formula	space group	functional	net magnetic moment [μB/formula unit]
rhombohedral Mn3WO6	R-3	HSE06	0.00
tetragonal Lu2IrIn	P4/mmm	r²SCAN+rVV10	0.00
Ni8GaAs2	Immm	r²SCAN+rVV10	0.00
monoclinic As2Te6Cl4	C2	r²SCAN+D4	0.00